DFT results

compound  space group  method  remark  net moment [μB/formula unit]
telluronevskite (Bi3TeSe2)  -  HSE06 hybrid DFT  -  0.00
GaCrCo2 Heusler alloy  -  DFT-LDA  -  3.00
ZrGe2O6  Pbcn  r2SCAN meta-GGA  -  0.00
PbNi2Br6  P-31m  SCAN  another spin order may be lower  4.00
La4B2N5  #12  optB86b-vdW  -  0.00
PtI8  #12  r2SCAN+D4  -  0.00
Co3La2  #64  r2SCAN meta-GGA  -  0.00
RuWO4  P-421m  r2SCAN+U  -  0.00
HgPbO2  #62  r2SCAN+rVV10  -  0.00
LaO2  C2/m  r2SCAN meta-GGA  -  0.00
GaSc3S  #62  r2SCAN meta-GGA  -  0.00
Cu2Co2MgCa  #44  r2SCAN meta-GGA  -  0.00
cesium molybdate  #70  HSE06 hybrid DFT  -  0.00
Mn2LaBaO6  #148  r2SCAN meta-GGA  -  4.0
ScI3  R-3  r2SCAN+D4  -  0.00
CoPt2Ni2  Imm2  DFT-LDA  another spin order may be lower  3.61
CsNdZnTe3  Cmcm  HSE06 hybrid DFT  4f moments left out  0.00
LiNaBrCl  #160  r2SCAN meta-GGA  -  0.00
AlOsLu  #62  r2SCAN meta-GGA  -  0.00
MnScSi  #129  HISS  other calculations of this phase find no net moment  3.87
NiZn  Cmcm  r2SCAN meta-GGA  -  0.00
ZrRu2Ge  #225  r2SCAN meta-GGA  -  0.00
GaFeMn6O2  #225  BLYP  another spin order may be lower  21.74
HgCuSBr  #51  r2SCAN+D4  -  0.00